crystal & space group & method & reflectance (450 nm) [%] & reflectance (550 nm) [%] & reflectance (633 nm) [%] & reflectance (650 nm) [%] \\
\hline
Ir2FeGa & I4/mmm & r2SCAN meta-GGA & 56 & 54 & 53 & 52 \\
Y6CuTe5 & C2/m & r2SCAN+rVV10 & 25 & 25 & 26 & 27 \\
MgNbGe & P4/nmm & r2SCAN meta-GGA & 48 & 50 & 46 & 46 \\
ScCu6Al6 & Immm & r2SCAN meta-GGA & 55 & 56 & 59 & 59 \\
Hf2Ga & I4/mcm & r2SCAN meta-GGA & 47 & 40 & 44 & 45 \\
YZn2In2 & I4/mmm & r2SCAN meta-GGA & 61 & 59 & 58 & 57 \\
Pd3S & Cmcm & r2SCAN meta-GGA & 39 & 46 & 58 & 59 \\
PrB2C2 & P4/mbm & r2SCAN meta-GGA & 24 & 23 & 30 & 31 \\
Sc6Pt5 & Immm & r2SCAN meta-GGA & 30 & 44 & 59 & 61 \\
CrMn6SnN2 & P4/mmm & r2SCAN meta-GGA & 45 & 50 & 51 & 51 \\
Sr4YbF10 & I4/mmm & r2SCAN meta-GGA & 4 & 3 & 4 & 5 \\
hcp Zn & P63/mmc & r2SCAN meta-GGA & 85 & 77 & 75 & 74 \\